First-principles data

Q: What does PBEsol give for Cd₃S₂Se [Cc, No. 9]?
A: The volume of the conventional unit cell is 621.8 Å³, the number of atoms in the cell is 24 and the volume per atom is 25.91 Å³.

Task: estimate the LDA result for SeS₅ [C2, No. 5] (remark: doubtful: it relaxed to a cell whose proportions differ from the given one's by over 8%).
Answer: volume of the conventional unit cell 252.1 Å³, number of formula units Z 2 and volume per atom 21.01 Å³

Task: estimate the HSE06 result for GaIn₅N₄As₂ [P1, No. 1].
Answer: volume of the conventional unit cell 216.8 Å³ and number of formula units Z 1

Q: What does r2SCAN give for Al₂Ga₃InN₆ [Pmm2, No. 25]?
A: The volume of the conventional unit cell (12 atoms) is 139.9 Å³ and the volume per atom is 11.66 Å³.

Q: What does r2SCANh give for LaAs [F-43m]?
A: The volume of the conventional unit cell is 314.1 Å³, the number of atoms in the cell is 8 and the volume per atom is 39.26 Å³.

Task: estimate the HSE06 result for L12 Cu3Au [Pm-3m].
Answer: volume of the conventional unit cell (4 atoms) 53.60 Å³ and volume per atom 13.40 Å³

Q: What does r2SCAN give for ZrNi4Be [P6/mmm]?
A: The volume of the conventional unit cell is 142.7 Å³, the number of atoms in the cell is 12 and the volume per atom is 11.89 Å³.

Task: estimate the PET-MAD-S 1.6+D3(BJ) (machine-learned potential) result for GaAlNa₂P₂H₂ [Cm, No. 8].
Answer: volume of the conventional unit cell 537.8 Å³ and number of formula units Z 4